Simulation summary

## MoSiC2 (R3m)
PBEsol+DMFT results
largest screened d-shell local moment in the paramagnetic phase: 0.154 μB
maximum equal-time d-shell moment: 1.751 μB
effective mass enhancement: 1.152

## D03 Fe3Co
r2SCAN results
fractional change in magnetic moment per fractional change in volume: 0.45
inverse volume compressibility: 199 GPa

## La2Au4Ge3Sb (P-4m2)
r2SCAN results
450 nm reflectance: 54 %
550 nm reflectance: 55 %
633 nm reflectance: 56 %
650 nm reflectance: 56 %

## Pd2Si (P-62m), Re substituting for Si (site 2 of 2), 16.7% Re
PBEsol results
density of electronic states g(E) within roughly 0.4 eV on either side of the Fermi level: 0.413 states/eV per atom

## BaZn2O3 (Cmc21), (010) surface
r2SCAN results
surface ionisation energy: 4.74 eV

## Pd2Au (Immm)
r2SCAN results
fractional change in magnetic moment per fractional change in volume: 0.82
inverse volume compressibility: 173 GPa

## Eu2TeI2 (R-3m)
r2SCAN+rVV10 results
unsigned on-site spin magnetic moment (Eu, w/ SOC): 6.88 μB
total ms (with SOC): 13.96 μB per formula unit

## ThN (100) (Fm-3m)/Zn2V2O7 (110) (C2/m) contact
r2SCAN+rVV10 with HSE06 band edges results
remark: this method failed a lab check: a barrier's change between two metals on one substrate
n-type barrier height: 0.35 eV
p-type barrier height: 3.11 eV

## YbAg2Si2 (I4/mmm)
r2SCAN results
B0: 93 GPa

## CaTaIr2Al (I-4m2)
PET-OMat-S (machine-learned potential) results
remark: without LO-TO splitting
highest-frequency Γ mode without LO–TO splitting: 315 1/cm

## Ba4Y2Cu5FeO14 (Cmmm)
HSE06 results
calculated bandgap energy: 0.07 eV

## Y3Pd (Cmcm)
r2SCAN results
largest local spin moment inside an integration sphere: 0.23 μB

## CsIn2PuCl6 (C2)
r2SCAN+U results
net magnetization: 0.15 T

## NiPd5 (P4/nmm), (106) surface
r2SCAN results
specific surface energy: 1.59 J m⁻²

## MgGaAlSe4 (I-4)
r2SCAN+rVV10 results
density of states effective mass for electrons: 0.25 m_0
Nc at room temperature: 3.1e+18 cm^-3
energy of the next conduction band above the lowest one: 0.27 eV
hole effective mass: 1.2 m_0
hole DOS effective mass: 2.4 m_0
NV (300 K): 9.3e+19 cm^-3

## Cs4Na2PAs (P-6m2)
PET-MAD-S 1.6 (machine-learned potential) results
softest optical mode frequency at q = 0 (negative if unstable): 36.99 1/cm

## PdPtS2 (I4_122)
HSE06 results
remark: doubtful: it includes the strain energy of another functional's geometry
ΔE_mix vs. P42/mmc PtS and P42/mmc PdS: -0.165 meV atom⁻¹

## inverse perovskite Sr3SnO
TM results
calculated energy separation between the highest filled and lowest empty states: 0.000 eV

## WCrIr6 (P4/mmm)
r2SCAN results
average Bader charge of W: 1.36 e
average Bader charge of Cr: 1.15 e
average Bader charge of Ir: -0.42 e

## Ti2Bi (I4/mmm), +3% biaxial strain in the (100) plane, other dimensions held
HISS results
avg. in-plane stress (+ = tension): 7.040 GPa

## hexagonal WSi2 (P6222)
r2SCAN results
root-mean-square displacement of W along one axis at 298 K: 0.046 angstrom
root-mean-square displacement of Si along one axis at 298 K: 0.060 angstrom

## ZrTiPd2Si2 (I-4)
r2SCAN results
calculated bandgap energy: 0.00 eV

## Yb2IrIn8 (P4/mmm)
r2SCAN results
density of states at the Fermi level with spin-orbit coupling: 0.51 per eV per atom

## Hf2Pd9Bi (P4/mmm)
r2SCAN results
density of states at the Fermi level with spin-orbit coupling: 0.24 per eV per atom